We ran LDA on InGaAlBP4 (I-4) and found that its cell volume is 294.9 Å³ and its number of atoms in the cell is 16.

We ran r²SCAN on HfZr5Ir3 (Fmmm) and found that its cell volume (Z = 8) is 1460 Å³.

When Ta4NbC5 (R-3m) is calculated with PBEsol, the cell volume (hexagonal axes) is 329.2 Å³ and the number of formula units Z is 3.

We ran r²SCAN on Sr3Zn2Sn4 (C2/m) and found that its cell volume (Z = 2) is 533.7 Å³ and its volume per atom is 29.65 Å³.

When SrCO3 (P213) is calculated with r²SCAN, the cell volume is 287.4 Å³ and the number of formula units Z is 4.

When weberite-type Ca2Sb2O7 is calculated with r²SCAN, the cell volume (Z = 4) is 559.7 Å³.

When B31 NiSi is calculated with MACE-MPA-0 (machine-learned potential), the cell volume (Z = 4) is 96.63 Å³ and the volume per atom is 12.08 Å³.

We ran LDA on Sc4FeSeS2 (P2/m) and found that its cell volume is 139.5 Å³ and its number of atoms in the cell is 8.

When La5S8 (I-4) is calculated with r2SCAN+rVV10, the cell volume is 663.3 Å³ and the number of formula units Z is 2.

When WMoS2Te2 (Cm) is calculated with PBE+D3(BJ), the cell volume is 244.5 Å³, the number of formula units Z is 2 and the volume per atom is 20.38 Å³.

We ran PBE on Cr3NiAs4 (Pmma) and found that its cell volume is 251.4 Å³ and its number of formula units Z is 2.

When C14H14B2N2O12Pt (P-1) is calculated with r2SCAN+D3(BJ), the cell volume (Z = 1) is 435.3 Å³.